When Cu2GaAlO4 in P-3m1 is calculated with a thermal average over PBEsol's bands (fitted to HSE06's), the electron conductivity mass m*_c from the HSE06 band structure is 0.565 m_e.
We ran a thermal average over PBEsol's bands (fitted to HSE06's) on Y2TeSe2 in No. 71 and found that its electron conductivity mass m*_c from the HSE06 band structure is 0.384 m_e.